Simulation summary

Formula & Symmetry & System & measured & Method & Result \\
\hline
KLaSiS4 & P2_1, No. 4 & - & KLaSiS4 (monoclinic): density 3.127 g/cm³ (single crystal, from X-ray cell) & r2SCAN+rVV10 & energy above the hull (EAH) 0.0 meV per atom; atomization energy per atom 4.89 eV per atom; density 3.12 g/cc \\
FeB-type HfSi & Pnma, No. 62 & - & - & r2SCAN & worst-axis ρ_0λ 35.3 ×10⁻¹⁶ Ω m² \\
Li2CaThCl8 & P-1, No. 2 & - & - & r2SCAN+rVV10 shifted to the HSE06 gap & refractive index n at 35° from [010] (λ = 589 nm) 1.69; index of refraction at 589 nm for light polarized 11° from the c-axis 1.73; real part of the refractive index at 589 nm with the electric field 35° off the a axis 1.73 \\
C12H8CuN6O7 & C2/c, No. 15 & - & - & r2SCAN+rVV10 & magnetic moment at the Cu site 0.65 μ_B \\
ScCdNi4 & F-43m, No. 216 & -1% strain applied along the [001] axis & - & PBEsol & lowest zone-center optical phonon frequency (negative if imaginary) 130.3 1/cm \\
LiBaP & P6_3/mmc, No. 194 & - & - & HSE06 + spin-orbit coupling & conductivity-to-relaxation-time ratio (undoped, a direction, 900 K) 0.00039 ×10¹⁸ per Ω m s; intrinsic electrical conductivity in the c direction divided by the relaxation time at 900 K 0.00033 ×10¹⁸ per Ω m s \\
AgZn2AlTe4 & I-42m, No. 121 & (110) face & - & r2SCAN+rVV10 & CBM depth below vacuum (semi-local functional) 3.78 eV; surface semilocal ionization energy 5.39 eV \\
Zn4V2O9 & P21 & neutral O vacancy, site 2a at 0.22 0.54 0.23, O-rich & - & r2SCAN & unrelaxed defect formation energy 4.67 eV; change in net magnetic moment 0.0 μ_B \\
RbHB2P2O9 & P2_1/c, No. 14 & - & - & r2SCAN & V_zz(Rb) -2.06 ×10²¹ V/m²; asymmetry parameter of the electric field gradient at Rb 0.82; modulus of the rubidium nuclear quadrupole coupling e²Qq/h 6.65 MHz; position of the highest-frequency peak in the rubidium NQR spectrum 3.68 MHz; V_zz(H) 1.40 ×10²¹ V/m²; asymmetry parameter of the electric field gradient at H 0.22 \\
Ni3Pt4Si & I4/mmm, No. 139 & - & - & r2SCAN & nickel 3d density of states at the Fermi energy per eV per nickel atom 1.63; platinum 5d density of states at the Fermi energy per eV per platinum atom 0.59; silicon 3p density of states at the Fermi energy per eV per silicon atom 0.22 \\
TaNbCu3Al3 & P4mm & +3% biaxial strain in the (001) plane, other dimensions held & - & r2SCAN & lowest zone-center optical phonon frequency (negative if imaginary) 104.5 1/cm \\
CaPd6Bi6 & Immm, No. 71 & - & - & r2SCAN & V_zz(Ca) -0.11 ×10²¹ V/m²; asymmetry parameter of the electric field gradient at Ca 0.96; modulus of the calcium nuclear quadrupole coupling e²Qq/h 0.108 MHz; position of the highest-frequency peak in the calcium NQR spectrum 0.021 MHz \\